tetragonal AlB₂N₂P (No. 119)
functional: HSE06
calculated E_gap: 2.1 eV

cubic Sc₃Al₅O₁₂ (No. 230)
functional: an optimally tuned hybrid
calculated E_gap: 7.1 eV

Li2InSbI6 (R-3)
functional: r2SCAN+rVV10
calculated E_gap: 1.4 eV

monoclinic Ti₂NiPdSn₂ (No. 6)
functional: r²SCAN
calculated E_gap: 0.3 eV